{"compound": "TlCu2VO4", "space_group": "P42/m", "method": "r2SCAN", "cell volume V [Å³]": 323.2, "number of atoms in the cell": 16}
{"compound": "ZrHfCu2", "space_group": "Pmma", "method": "PBE", "cell volume V (8 atoms) [Å³]": 139.0, "volume per atom [Å³]": 17.38}
{"compound": "ZnCd3SSe3", "space_group": "Amm2, #38", "method": "PET-OMat-S+D3(BJ) (machine-learned potential)", "cell volume V (16 atoms) [Å³]": 419.2}
{"compound": "Na3LiNb4O12", "space_group": "C2", "method": "PBEsol", "cell volume V [Å³]": 538.7, "number of formula units Z": 2}
{"compound": "ZnAu2Zr", "space_group": "Fm-3m, #225", "method": "PET-OMAD-S (machine-learned potential)", "cell volume V [Å³]": 277.5, "number of atoms in the cell": 16}
{"compound": "Er2Na2B2TeO10", "space_group": "P21/c, #14", "method": "r2SCAN", "cell volume V (34 atoms) [Å³]": 401.5, "volume per atom [Å³]": 11.81}
{"compound": "WTiCs2N4", "space_group": "I-4, #82", "method": "PBEsol", "cell volume V [Å³]": 315.7, "number of atoms in the cell": 16, "volume per atom [Å³]": 19.73}
{"compound": "Ba3P4O13", "space_group": "P1", "method": "r2SCAN", "cell volume V [Å³]": 316.6, "number of atoms in the cell": 20}
{"compound": "NbTaVC3", "space_group": "P4mm, #99", "method": "r²SCAN+rVV10", "cell volume V (Z = 2) [Å³]": 127.3, "volume per atom [Å³]": 10.61}
{"compound": "CuGa3P2Se2", "space_group": "P-4m2", "method": "r2SCAN", "cell volume V (8 atoms) [Å³]": 168.1}
{"compound": "In2BeTe4", "space_group": "I-4, #82", "method": "r2SCAN", "cell volume V [Å³]": 453.5, "number of atoms in the cell": 14, "volume per atom [Å³]": 32.39}
{"compound": "NaCl-type sodium bromide", "method": "RPBE", "cell volume V (8 atoms) [Å³]": 236.7}
{"compound": "MoFeGe", "space_group": "F-43m", "method": "r2SCAN", "cell volume V (12 atoms) [Å³]": 173.8}
{"compound": "SnCu3O5", "space_group": "P21/c, #14", "method": "r²SCAN+rVV10", "cell volume V (Z = 8) [Å³]": 791.3}
{"compound": "thallium monotelluride", "space_group": "I4/mcm, #140", "method": "HSE06", "cell volume V [Å³]": 549.6, "number of atoms in the cell": 16}
{"compound": "Al23AsO36", "space_group": "P1, #1", "method": "r²SCAN+rVV10", "cell volume V (Z = 1) [Å³]": 516.6, "volume per atom [Å³]": 8.610}